Compound; Symmetry; Method; Remark; Result
monoclinic Pb3CdSSe3; No. 8; r2SCAN; -; "conventional cell volume 433.7 Å³; number of formula units Z 2"
cubic RhSn2; No. 225; PBEsol; -; "unit cell volume 252.3 Å³; number of formula units Z 4"
Zr4C3N; Cmmm; TM; -; cell volume (Z = 2) 203.1 Å³
orthorhombic V2Cr2Al5; No. 71; PET-OMat-S (machine-learned potential); -; "unit cell volume 253.8 Å³; number of atoms in the cell 18"
orthorhombic HfNiSi2; No. 25; PET-OMat-S (machine-learned potential); -; cell volume (16 atoms) 239.1 Å³
La3BiS2; P-3m1; PET-OMAD-S (machine-learned potential); -; "cell volume 167.8 Å³; number of atoms in the cell 6"
Sr3Pa2PuP6; C2/m; r²SCAN+rVV10; -; "unit cell volume (Z = 2) 616.3 Å³; volume per atom 25.68 Å³"
monoclinic Ta7Mo; No. 12; PBEsol; -; "unit cell volume 277.4 Å³; number of formula units Z 2"
tetragonal YMn2Sn2; No. 139; PBEsol; not the ground state; "cell volume (Z = 2) 197.7 Å³; volume per atom 19.77 Å³"
monoclinic ordered Zr0.5Hf0.5O2; No. 11; PBEsol; -; unit cell volume (12 atoms) 138.1 Å³
cubic Nb6PtGa; No. 200; r2SCAN; -; unit cell volume (8 atoms) 138.0 Å³
rock-salt scandium phosphide; No. 225; r²SCAN+SOC; -; "volume of the conventional unit cell 150.4 Å³; number of formula units Z 4; volume per atom 18.80 Å³"
MgZnGaAl2; I4mm; PET-OMAD-S (machine-learned potential); -; "unit cell volume (10 atoms) 179.9 Å³; volume per atom 17.99 Å³"
tetragonal Ti2Mn2VNiAl2; No. 115; r2SCAN; -; "unit cell volume 112.7 Å³; number of formula units Z 1; volume per atom 14.08 Å³"
orthorhombic TaWN2; No. 44; PET-MAD-S 1.6 (machine-learned potential); -; "cell volume V 83.51 Å³; number of formula units Z 2"
orthorhombic KAgNiF5; No. 47; r²SCAN+U; -; "unit cell volume 119.8 Å³; number of atoms in the cell 8"
calcite-type manganese(II) carbonate; -; r²SCAN+D4; -; unit cell volume (hexagonal axes, 30 atoms) 304.5 Å³
tetragonal BaTiPt; No. 129; PET-MAD-S 1.6 (machine-learned potential); -; volume of the conventional unit cell (6 atoms) 159.8 Å³
tetragonal U2SbN2; No. 139; PET-OMat-S (machine-learned potential); -; "unit cell volume 185.0 Å³; number of formula units Z 2"
CsTa3O6; P63/mcm; r2SCAN; -; "unit cell volume 343.0 Å³; number of atoms in the cell 20"
Nd4Fe10ZnGe3; R-3m; PBE; -; "unit-cell volume (hexagonal axes) 899.1 Å³; number of atoms in the cell 54"
monoclinic Al4InGaN6; No. 8; PET-MAD-S 1.6 (machine-learned potential); -; unit cell volume (Z = 2) 271.5 Å³
B19 MoRh; -; HSE06; -; "unit cell volume 56.87 Å³; number of atoms in the cell 4"
trigonal BaZnBiH; No. 156; LAK; -; "cell volume V 105.7 Å³; number of atoms in the cell 4"
tetragonal FeSi5; No. 140; HSE12; -; unit cell volume (Z = 4) 303.6 Å³
tetragonal Mg2ZrCu; No. 123; PBEsol; -; volume of the conventional unit cell (Z = 1) 73.11 Å³
orthorhombic Ni5HfO4(BO3)2; No. 62; r²SCAN+U; -; volume of the conventional unit cell (72 atoms) 703.4 Å³
monoclinic Ra2VF6; No. 14; r²SCAN+U; -; unit cell volume (18 atoms) 331.4 Å³
NbReS2Te2; Pmn21; r²SCAN+D3(BJ); -; volume of the unit cell (12 atoms) 266.9 Å³
Sn4Cd3HgSe8; R3m; rev-vdW-DF2; -; "cell volume (hexagonal axes) 1465 Å³; number of atoms in the cell 48"
orthorhombic In3AlAsP3; No. 25; rev-vdW-DF2; -; "volume of the unit cell (8 atoms) 204.8 Å³; volume per atom 25.60 Å³"
trigonal Li4Cu2Se3; No. 164; r²SCANh; -; cell volume V (Z = 1) 150.8 Å³